crystal	space group	theory	remark	result
vanadium gold arsenide VAu5As	P4/mmm, #123	HSE06	not the ground state	unit cell volume 131.2 Å³; number of formula units Z 1
cesium samarium copper selenide CsSm2CuSe4	Cmcm, #63	PBE	-	unit cell volume 922.2 Å³; number of atoms in the cell 32; volume per atom 28.82 Å³
lead gallium niobium oxide Pb2GaNbO6	Fm-3m, #225	HSE06	-	unit cell volume (40 atoms) 498.5 Å³
Hf3ZrCN3	Pm-3m	OFR2	-	unit cell volume (8 atoms) 94.03 Å³; volume per atom 11.75 Å³
NbRu2Ti intermetallic	Fm-3m, #225	LDA	-	unit cell volume (Z = 4) 231.3 Å³
FrCs3H4O4	Cm, #8	r²SCAN	-	unit cell volume 454.6 Å³; number of atoms in the cell 24
lanthanum copper arsenide LaCu6As2	P4/mmm, #123	r²SCAN	-	unit cell volume 139.8 Å³; number of formula units Z 1
CdBeH2F2	Cmmm, #65	PBE+D3(BJ)	-	unit cell volume (Z = 2) 143.8 Å³
strontium manganese nickel oxide Sr3MnNi2O9	P-3m1, #164	PET-OMat-S (machine-learned potential)	-	unit cell volume 179.1 Å³; number of formula units Z 1
NbPt intermetallic	Pm-3m, #221	GAM	-	unit cell volume 34.36 Å³; number of atoms in the cell 2
BiSbS3	R3m, #160	PET-OMat-S+D3(BJ) (machine-learned potential)	-	unit cell volume (hexagonal axes, Z = 3) 370.0 Å³
NaCl-type rubidium hydride	-	WC	-	unit cell volume 210.2 Å³; number of formula units Z 4
PtPdAgGa	P4mm	r²SCAN	-	unit cell volume (4 atoms) 61.15 Å³
Li2ScGaSe2Te2	P1, #1	PET-OMAD-S (machine-learned potential)	-	unit cell volume 420.3 Å³; number of atoms in the cell 16
TiBe5 intermetallic	P6/mmm, #191	r²SCAN	-	unit cell volume (6 atoms) 56.58 Å³
Y2Pd4Ga3Sn intermetallic	P-4m2, #115	r²SCAN	-	unit cell volume 189.7 Å³; number of formula units Z 1
KBaCo2O5	Cm	r2SCAN+U	-	unit cell volume 284.0 Å³; number of atoms in the cell 18
MgBiS2I	C2/m	r²SCAN	-	unit cell volume 522.2 Å³; number of formula units Z 4
gold indium silver antimonide Au2InAg2Sb	P-4m2, #115	PBEsol	-	unit cell volume 131.0 Å³; number of formula units Z 1; volume per atom 21.83 Å³
MnCo	Pmma	CHGNet 0.3.0 (machine-learned potential)	-	unit cell volume (4 atoms) 42.73 Å³; volume per atom 10.68 Å³
Nb2PtCu intermetallic	P4/mmm, #123	SevenNet-l3i5 (machine-learned potential)	-	unit cell volume 64.89 Å³; number of atoms in the cell 4; volume per atom 16.22 Å³
GaAlAsSb	R3m, #160	LDA	-	unit cell volume (hexagonal axes) 303.0 Å³; number of atoms in the cell 12
ZnNSe3	C2/m, #12	LDA	-	unit cell volume 377.1 Å³; number of formula units Z 4
lithium indium rhodium oxide Li2InRhO4	P2/m, #10	r²SCAN	-	unit cell volume 80.78 Å³; number of atoms in the cell 8
Pb3(BO3)2	C2/m, #12	r2SCAN+rVV10	-	unit cell volume (22 atoms) 325.8 Å³
chromium molybdenum nitride CrMoN2	P4/mmm, #123	MACE-MPA-0 (machine-learned potential)	-	unit cell volume 38.22 Å³; number of formula units Z 1
FeCoSi4	R-3m	PBEsol	-	unit cell volume (hexagonal axes, Z = 3) 226.8 Å³
NbSe2Br2	C2/m	r2SCAN+rVV10	-	unit cell volume (Z = 4) 514.8 Å³
nickel beryllium silicide Ni7BeSi16	Fm-3m, #225	r²SCAN	-	unit cell volume 1258 Å³; number of atoms in the cell 96
AlIn3Sb4	P-43m	PET-OMat-S (machine-learned potential)	-	unit cell volume 278.8 Å³; number of formula units Z 1
cesium rubidium silver telluride CsRbAg6Te4	C2/m, #12	HSE06	-	unit cell volume (24 atoms) 955.9 Å³; volume per atom 39.83 Å³
cadmium zinc sulfide CdZn4S5	P3m1, #156	SevenNet-l3i5+D3(BJ) (machine-learned potential)	-	unit cell volume 411.7 Å³; number of formula units Z 2